r²SCAN run on CaIr3Ga4 (P4/mmm) finished: reflectance (λ = 450 nm) = 56 %, reflectance (λ = 550 nm) = 56 %, reflectance (λ = 633 nm) = 58 %, reflectance (λ = 650 nm) = 58 %